DFT results

monoclinic InAl5GaP4Sb3 (Cm) by DFT-PBEsol → volume of the conventional unit cell (Z = 2) 681.6 Å³, volume per atom 24.34 Å³
trigonal KNiIr2S6 (P-31m) by DFT-r2SCAN → volume of the unit cell (Z = 1) 238.2 Å³, volume per atom 23.82 Å³
tetragonal Co4IrPtPd2Si4 (I-42m) by MACE-MPA-0 (machine-learned potential) → unit-cell volume (24 atoms) 332.6 Å³, volume per atom 13.86 Å³
tetragonal Ca2ScAsS2 (I4/mmm) by r2SCAN+rVV10 → unit cell volume 262.3 Å³, number of formula units Z 2
monoclinic PtAu2CrO6 (Pc) by r2SCAN+U → unit-cell volume (80 atoms) 984.8 Å³
rhombohedral CrFe3 (R-3m) by DFT-PBEsol → unit cell volume (hexagonal axes, Z = 3) 130.9 Å³
orthorhombic TiNiP (Pnma) by DFT-r2SCAN → unit-cell volume (12 atoms) 147.7 Å³
AgCuAl6 (Fm-3m) by SCAN → unit cell volume (32 atoms) 497.0 Å³